Calculated properties

With r2SCAN, we obtain for Ti₃GaN (Pm3̄m) a volume of the unit cell (5 atoms) of 68.50 Å³ and a volume per atom of 13.70 Å³.
With r2SCAN, we obtain for Li₂CaOS (P4/mmm) a unit cell volume (5 atoms) of 72.64 Å³.
Calculations on CdV₂SnO₆ (R3) with PBEsol yield a unit cell volume (hexagonal axes) of 363.0 Å³ and a number of formula units Z of 3.
Calculations on PbSnO₂ (P4mm) with PBEsol+D3(BJ) yield a cell volume (4 atoms) of 69.88 Å³.
Calculations on Zr₂Pd₂LiAg (Amm2) with PET-OMat-S (machine-learned potential) yield a unit cell volume of 214.9 Å³ and a number of atoms in the cell of 12.
With SevenNet-l3i5 (machine-learned potential), we obtain for PdCoNi₆ (P4/mmm) a volume of the conventional unit cell (Z = 1) of 91.42 Å³ and a volume per atom of 11.43 Å³.
With PET-OMAD-S (machine-learned potential), we obtain for In₄AlGaP₄Sb₂ (P1) a unit cell volume of 313.6 Å³ and a number of formula units Z of 1.
With r²SCAN+rVV10, we obtain for Sn2SbSe (P4/mmm) a unit-cell volume of 110.1 Å³ and a number of atoms in the cell of 4.
Calculations on CdAlAsTe (R3m) with LDA yield a conventional cell volume (hexagonal axes) of 324.2 Å³ and a number of formula units Z of 3.
With HSE06, we obtain for Cu3Au-type HfPt₃ a unit cell volume of 64.06 Å³ and a number of formula units Z of 1.
Calculations on β-beryllium monoxide with PBEsol yield a cell volume V of 57.27 Å³ and a number of formula units Z of 4.
With HSE06, we obtain for K₁₀Zn₄Ge₄S₁₇ (I4̄m2) a unit cell volume (Z = 4) of 3807 Å³ and a volume per atom of 27.19 Å³.
With LDA, we obtain for NiAs-type PtSn a unit cell volume (4 atoms) of 78.40 Å³.
With GFN1-xTB (tight binding), we obtain for WSSe (C2/m) a volume of the unit cell of 204.5 Å³ and a number of atoms in the cell of 12.
Calculations on PtTe (R3m) with PBEsol yield a unit cell volume (hexagonal axes) of 397.5 Å³ and a number of formula units Z of 9.
Calculations on PtAg (Pm3̄m) with TPSS yield a volume of the conventional unit cell (Z = 1) of 32.30 Å³.
With PET-OMat-S (machine-learned potential), we obtain for SrScFeMnO₆ (R3) a cell volume V (hexagonal axes, Z = 3) of 343.9 Å³.
Calculations on Ta₆Te₃S (Amm2) with r²SCAN+D3(BJ) yield a unit cell volume of 428.4 Å³ and a number of formula units Z of 2.
With r²SCAN+U+rVV10, we obtain for CoRe₂O₈·4H₂O (P1̄) a unit cell volume of 252.1 Å³ and a number of atoms in the cell of 23.
Calculations on chalcopyrite GaAlP₂ with PBEsol yield a cell volume of 324.3 Å³ and a number of formula units Z of 4.
With r2SCAN, we obtain for KNbO3 (C2/m) a unit-cell volume (Z = 4) of 316.5 Å³.
With PBEsol, we obtain for A15 Mo3Pt (Pm-3n) a cell volume of 121.7 Å³, a number of atoms in the cell of 8 and a volume per atom of 15.21 Å³.
With LDA, we obtain for SbSO₃F (P2₁/m) a volume of the unit cell (Z = 2) of 185.1 Å³ and a volume per atom of 15.42 Å³.
Calculations on Li₂O (dilithium oxide) (P4₂/mnm) with r²SCAN+rVV10 yield a cell volume V of 55.62 Å³ and a number of atoms in the cell of 6.
Calculations on W₄Te₅S₃ (Cm) with r²SCAN+rVV10 yield a cell volume V of 551.2 Å³ and a number of formula units Z of 2.
Calculations on NaCoO₂ (sodium cobalt oxide) (P4/nmm) with PBEsol (remark: not the ground state) yield a unit cell volume of 100.1 Å³ and a number of atoms in the cell of 8.
Calculations on KCd₂Zn₂As₃ (R3̄m) with vdW-DF-cx yield a unit cell volume (hexagonal axes, 24 atoms) of 567.0 Å³.
With PBEsol, we obtain for Sr₂AuAsO₆ (C2/m) a unit cell volume (20 atoms) of 263.2 Å³.
With r²SCAN+rVV10, we obtain for B2O2S (P1) a unit cell volume of 136.4 Å³, a number of formula units Z of 2 and a volume per atom of 13.64 Å³.
Calculations on Ti₂SnS₄Te₂ (Cm) with r²SCAN+rVV10 yield a cell volume of 444.7 Å³ and a number of formula units Z of 2.
With PET-OMAD-S (machine-learned potential), we obtain for Pt₅PdGe₂Si (Amm2) a volume of the unit cell of 266.3 Å³ and a number of formula units Z of 2.
Calculations on SrCuNiP₂ (I4̄m2) with PET-OMat-S (machine-learned potential) yield a cell volume V (10 atoms) of 159.9 Å³.